Computed values

## TiAl10Ba3O20 (space group C2/m, No. 12)
DFT (r2SCAN) results
unit cell volume: 842.5 Å³
number of atoms in the cell: 68
volume per atom: 12.39 Å³